crystal  space group  method  result
VSiN3  Cc  DFT-r2SCAN  cell volume V (20 atoms) 270.4 Å³
zinc-blende ZnSe  F-43m  DFT-r2SCAN  cell volume V 181.8 Å³; number of formula units Z 4
rubidium calcium cadmium chloride (Rb$_4$CaCd$_3$Cl$_{12}$)  Im$\bar{3}$m  SevenNet-l3i5+D3(BJ) (machine-learned potential)  cell volume V (Z = 2) 1160 Å³; volume per atom 29.01 Å³
Sc2AlN3  P-3m1  SevenNet-0 (machine-learned potential)  cell volume V 62.79 Å³; number of atoms in the cell 6
intermetallic Pr$_3$NiGa  Pmc2$_1$  DFT-r2SCAN  cell volume V 265.0 Å³; number of atoms in the cell 10
intermetallic Y$_2$Pd$_3$GaSn$_4$  P$\bar{4}$m2  DFT-r2SCAN  cell volume V (10 atoms) 216.0 Å³
Sn$_3$CdS$_3$Te  Pmm2  PET-OMat-S (machine-learned potential)  cell volume V (Z = 1) 210.2 Å³; volume per atom 26.28 Å³
yttrium indium nitride (YIn$_3$N$_4$)  Pmn2$_1$  DFT-r2SCAN  cell volume V (Z = 10) 1234 Å³